[r²SCAN] Mg4CdS5 (space group I-4m2): distance to the next valence band = 0.00 eV
[r²SCAN] pucherite (bismuth vanadate), (010) facet, 11.9 Å thick: surface ionization energy = 7.70 eV
[r2SCAN+rVV10] CuAu2InTe4 (space group I-42m): formation energy = -0.12 eV/atom
[r²SCAN] Ba4MgAu3 (space group Pmm2): reflectance (450 nm) = 39 %, reflectance (550 nm) = 51 %, reflectance (633 nm) = 60 %, reflectance (650 nm) = 62 %
[PET-MAD-S 1.6 (machine-learned potential)] CdHg3S3Te (space group R3m): shear modulus (Hill average) = 12.82 GPa, Young's modulus (Hill average) = 35.39 GPa, elastic constant C11 = 68.96 GPa, elastic constant C12 = 37.29 GPa, elastic constant C13 = 39.27 GPa, elastic constant C33 = 75.89 GPa
[r2SCAN+rVV10] C15H10BrClO2S (space group P-1): quadrupole coupling size (Br) = 554 MHz, highest NQR line (Br) = 277 MHz, field gradient Vzz (Cl) = 35.4 ×10²¹ V/m², field gradient's asymmetry (Cl) = 0.07, quadrupole coupling size (Cl) = 70.0 MHz, highest NQR line (Cl) = 35.0 MHz
[r2SCAN+rVV10 with HSE06 band edges] ZrSeS on Mo0.25W0.75Se2 (remark: this method failed a lab check: barrier for holes): hole barrier from the lower sheet into the upper = 0.851 eV
[r²SCAN] TaRhAl2 (space group P4/mmm): reflectance (450 nm) = 52 %, reflectance (550 nm) = 56 %, reflectance (633 nm) = 56 %, reflectance (650 nm) = 56 %
[r2SCAN+rVV10] hexagonal Zr3Al3C5 (0001) on orthorhombic KNbO3 (100): shortest distance across = 1.76 Å, interface dipole = 0.59 eV
[GGA-PBEsol] Co2Ag3Al3 (space group P4/mmm), under an applied pressure of 10 GPa: lattice constant a = 2.957 Å, lattice constant c = 12.03 Å, density = 8.245 g/cm³, mean distance to the nearest neighbour = 2.494 Å, shortest distance from Al to its first shell of neighbours = 2.357 Å, longest distance from Al to its first shell of neighbours = 3.210 Å
[r2SCAN+SOC] Rb3Au7 (space group Cmmm), n-type carriers (remark: The undoped crystal's own electrons and holes change the coefficient by 10 μV/K or more up to 10²¹ per cm³ at 300 K, up to 10²¹ at 600 K and up to 10²¹ at 900 K, and the second set's often at heavier doping and lower temperature too. Those values hang on the overlap, and on giving electrons and holes the same relaxation time. r2SCAN can close a real gap. HSE06 gives these bands no gap): highest power factor over relaxation time (300 K) = 0.078 ×10¹⁰ W/(m K² s), highest power factor over relaxation time (600 K) = 0.15 ×10¹⁰ W/(m K² s), highest power factor over relaxation time (900 K) = 0.065 ×10¹⁰ W/(m K² s)
[r²SCAN] Mg2ZrTi (space group P4mm): mean Bader charge (Mg) = 0.45 e, mean Bader charge (Zr) = -0.67 e, mean Bader charge (Ti) = -0.24 e
[r2SCAN+rVV10 shifted to the HSE06 gap] K3Tm2YSe6 (space group C2/m): refractive index at long wavelengths = 2.27, electronic permittivity = 5.13, refractive index at 589 nm = 2.40, birefringence at long wavelengths = 0.115, birefringence at 589 nm = 0.157, Abbe number = 12
[r²SCAN] Pd2Au3In2 (space group C2/m): electrons per atom (filled shells, Pd 4d) = 9.4, band centre from the Fermi level (filled shells, Pd 4d) = -2.75 eV, electrons per atom (filled shells, Au 5d) = 9.7, band centre from the Fermi level (filled shells, Au 5d) = -4.73 eV, electrons per atom (filled shells, In 5s) = 1.2, band centre from the Fermi level (filled shells, In 5s) = -6.44 eV
[r²SCAN] V6RuIr (space group Amm2): mean Bader charge (V) = 0.60 e, mean Bader charge (Ru) = -1.50 e, mean Bader charge (Ir) = -2.11 e
[r²SCAN] Zr3NiIr2In2Al (space group Amm2): elastic constant (C11) = 158 GPa, elastic constant (C12) = 128 GPa, elastic constant (C13) = 140 GPa, elastic constant (C22) = 251 GPa, elastic constant (C23) = 96.3 GPa, elastic constant (C33) = 248 GPa